B2S3 (P21/c) / r2SCAN+rVV10 / hole density-of-states effective mass: 2.3 m_e / effective density of states at the valence band edge at 300 K: 9e+19 cm⁻³ / energy separation ΔE to the next valence band: 0.00 eV